Computed values

Within r2SCAN+U, NiGaO3 (#73) is found to have a conventional cell volume (80 atoms) of 776.8 Å³.
Within GFN1-xTB (tight binding), InGa3Al2P6 (P3m1) is found to have a unit cell volume of 271.3 Å³ and a number of atoms in the cell of 12.
Within r²SCAN, Pb3Hg2Se3Te2 (Cm) is found to have a unit cell volume (Z = 2) of 617.4 Å³.
RbAg2HS2 (#107) was studied in r²SCAN, where its volume of the unit cell (12 atoms) equals 256.1 Å³.
Hf2CSi (#59) was studied in PBE, where its cell volume V (8 atoms) equals 126.4 Å³.
Al6S2OSe6 (Imm2) was studied in PBEsol, where its cell volume equals 700.0 Å³, its number of atoms in the cell equals 30 and its volume per atom equals 23.33 Å³.
NaLiTe (#129) was studied in mBEEF, where its unit cell volume equals 144.7 Å³ and its number of formula units Z equals 2.
Within HSE06, CdSc2In (#12) is found to have a cell volume V of 177.4 Å³ and a number of atoms in the cell of 8.
Within r²SCAN, HfGeSe (#129) is found to have a unit cell volume (Z = 2) of 113.0 Å³.
Within r²SCAN, Ta4Pt5Sn5 (#82) is found to have a unit cell volume (Z = 2) of 601.2 Å³.
Ta7Ir (Pm-3) was studied in r²SCAN, where its volume of the conventional unit cell (8 atoms) equals 141.1 Å³ and its volume per atom equals 17.64 Å³.
Within r²SCAN, Zn4SeTe3 (#38) is found to have a unit cell volume (16 atoms) of 433.3 Å³.
KMgLaMoO6 (#216) was studied in PET-OMat-S+D3(BJ) (machine-learned potential), where its unit cell volume equals 491.1 Å³, its number of formula units Z equals 4 and its volume per atom equals 12.28 Å³.
Within r2SCAN+rVV10, Rb5Pd2Cl9 (I4/mmm) is found to have a conventional cell volume (Z = 2) of 931.5 Å³.
K2Li2SeTe (#99) was studied in HSE06, where its cell volume equals 163.1 Å³ and its number of atoms in the cell equals 6.
Al7N2P5 (#160) was studied in r2SCAN+D4, where its conventional cell volume (hexagonal axes) equals 726.4 Å³, its number of formula units Z equals 3 and its volume per atom equals 17.30 Å³.
HgZn3S4 (P-43m) was studied in r2SCAN+rVV10, where its cell volume V equals 166.2 Å³, its number of formula units Z equals 1 and its volume per atom equals 20.78 Å³.
MgScNS (#123) was studied in r²SCAN, where its volume of the unit cell (Z = 1) equals 57.37 Å³ and its volume per atom equals 14.34 Å³.
Co3CuNi2 (#156) was studied in PBEsol, where its volume of the conventional unit cell equals 63.17 Å³ and its number of atoms in the cell equals 6.
Within r²SCAN, Ag2LaYSe4 (#10) is found to have a unit cell volume of 201.5 Å³, a number of formula units Z of 1 and a volume per atom of 25.19 Å³.
Sc2B3N5 (#119) was studied in PBEsol, where its cell volume V equals 172.5 Å³ and its number of atoms in the cell equals 20.
BiSe2 (#12) was studied in PET-OMAD-S+D3(BJ) (machine-learned potential), where its unit cell volume equals 598.4 Å³ and its number of formula units Z equals 8.
Within PW91, TaSbO5 (#107) is found to have a conventional cell volume (Z = 2) of 268.8 Å³ and a volume per atom of 19.20 Å³.
Within r²SCAN, IrB (#109) is found to have a unit cell volume of 84.72 Å³ and a number of atoms in the cell of 8.
Within r2SCAN+rVV10, moncheite (PtTe2) is found to have a volume of the conventional unit cell of 74.99 Å³, a number of formula units Z of 1 and a volume per atom of 25.00 Å³.
La2VRuO6 (#123) was studied in LDA (remark: not the ground state; doubtful), where its cell volume V equals 114.6 Å³ and its number of formula units Z equals 1.
LiK3S2 (P-4m2) was studied in HSE06, where its unit-cell volume equals 180.6 Å³, its number of formula units Z equals 1 and its volume per atom equals 30.10 Å³.
WN2 (Fd-3m) was studied in PBEsol, where its conventional cell volume (Z = 8) equals 615.3 Å³.
Within r²SCAN, CsK2NbO4 (I-42m) is found to have a unit cell volume (Z = 2) of 344.2 Å³.
MgSn2O3 (#62) was studied in r²SCAN, where its volume of the unit cell (24 atoms) equals 375.8 Å³.
SrBi2Ta2O9 (I4/mmm) was studied in r²SCAN, where its unit cell volume (Z = 2) equals 376.3 Å³.
ZnBe2S3 (#4) was studied in r2SCAN+rVV10, where its unit cell volume equals 571.7 Å³ and its number of atoms in the cell equals 36.